Simulation summary

HSE06 hybrid DFT predicts that HgZnSe$_2$ (R3m) has a unit cell volume (hexagonal axes) of 629.6 Å³, a number of formula units Z of 6 and a volume per atom of 26.23 Å³. PET-MAD-S 1.6 (machine-learned potential) predicts that CuAg$_3$Pb$_2$Te$_6$ (P1) has a cell volume V (12 atoms) of 401.9 Å³. Stillinger-Weber (force field) gives Cd$_2$HgZnSe$_3$S (Pmm2) a cell volume (8 atoms) of 205.5 Å³. PET-MAD-S 1.6 (machine-learned potential) predicts that ordered HgSe$_{0.8}$Te$_{0.2}$ (R3m) has a unit cell volume (hexagonal axes, 30 atoms) of 927.1 Å³. GGA-PBEsol predicts that CsCl-type LiPb has a cell volume of 43.13 Å³ and a number of formula units Z of 1. SevenNet-0 (machine-learned potential) predicts that tungsten (W) (Fm$\bar{3}$m) has a unit cell volume of 66.13 Å³ and a number of atoms in the cell of 4. HSE06 hybrid DFT gives Be$_2$SnSiSbAs$_3$ (P1) a unit cell volume of 173.8 Å³, a number of formula units Z of 1 and a volume per atom of 21.73 Å³. r2SCAN meta-GGA predicts that praseodymium monoxide (PrO) (Fm$\bar{3}$m) has a conventional cell volume (Z = 4) of 131.7 Å³. r2SCAN meta-GGA predicts that Ca$_3$Mg$_7$Rh$_4$ (C2/m) has a unit cell volume of 583.5 Å³ and a number of atoms in the cell of 28. BEEF-vdW gives Li4SrAs2 (R-3m) a volume of the conventional unit cell (hexagonal axes) of 406.9 Å³ and a number of formula units Z of 3. GFN1-xTB (tight binding) gives ordered Zr$_2$Se$_{0.5}$S$_{0.5}$ (C2/m) a unit cell volume (24 atoms) of 617.9 Å³. r2SCAN meta-GGA gives Hf2TcRu (Fm-3m) a unit cell volume (Z = 4) of 271.2 Å³.